{"formula": "ZrSn2S4Se2", "sg": "P3m1", "case": "at 2 GPa", "xc": "HSE06+D3(BJ)", "remark": "without LO-TO splitting", "highest-frequency Γ mode without LO–TO splitting [cm^-1]": 373}
{"formula": "YbP", "sg": "Fm-3m", "measured": "C44 = 62 GPa (NaCl structure, single crystal, Brillouin scattering)", "xc": "revPBE+D3", "elastic stiffness c33 [GPa]": 205, "elastic stiffness c44 [GPa]": 25.2, "elastic stiffness c66 [GPa]": 25.2}
{"formula": "ScHfZr2O", "sg": "P4/mmm, tetragonal", "xc": "r2SCAN", "mean atomic volume [Å^3/atom]": 18.4}
{"formula": "monoclinic MnSb2S4", "xc": "r2SCAN+rVV10", "elastic constant C46 [GPa]": -2.8}
{"formula": "Ba2SrNa", "sg": "P4mm, tetragonal", "xc": "r2SCAN+SOC", "DOS within ~0.2 eV of EF [states/eV per atom]": 1.257, "average Fermi velocity [10⁵ m/s]": 2.221}
{"formula": "Y3GaN2", "sg": "P63/mmc, hexagonal", "xc": "r2SCAN", "resistivity × MFP, worst axis [×10⁻¹⁶ Ω m²]": 152}
{"formula": "Mg2HgTe3", "sg": "Cc", "xc": "r2SCAN+rVV10", "modulus of rigidity [GPa]": 13.0, "modulus of elasticity [GPa]": 35.3, "Poisson's ratio": 0.35, "crystallographic density Dx [g/cm^3]": 5.17, "bulk modulus B [GPa]": 39.8, "AU": 1.0}
{"formula": "Ag2Zn4Al3", "sg": "P3m1, trigonal", "xc": "r2SCAN", "Fermi-level DOS projected onto Ag 4d orbitals (per eV per Ag atom)": 0.040, "Fermi-level DOS projected onto Zn 3d orbitals (per eV per Zn atom)": 0.010, "Fermi-level DOS projected onto Al 3p orbitals (per eV per Al atom)": 0.26}
{"formula": "Sc3GeN", "sg": "Cmcm, orthorhombic", "xc": "r2SCAN", "interband part of Im ε(ω) at a photon energy of 0.5 eV": 18, "interband part of Im ε(ω) at a photon energy of 0.75 eV": 17, "interband part of Im ε(ω) at a photon energy of 1 eV": 14, "interband part of Im ε(ω) at a photon energy of 1.25 eV": 11, "interband part of Im ε(ω) at a photon energy of 1.5 eV": 9.7, "interband part of Im ε(ω) at a photon energy of 2 eV": 13}
{"formula": "W2B in contact with F-terminated diamond(110)", "xc": "r2SCAN with HSE06 band edges", "remark": "this method failed its lab check", "electron injection barrier [eV]": 1.48, "hole injection barrier [eV]": 3.82}
{"formula": "RbSnInBr4Cl2", "sg": "C2", "case": "-1.6% biaxial strain in the (001) plane", "xc": "PBEsol", "mean atomic volume [Å^3/atom]": 36.2}
{"formula": "Pd7SnSb2", "sg": "I4/mmm, tetragonal", "xc": "r2SCAN", "calculated band gap including spin-orbit coupling [eV]": 0.00}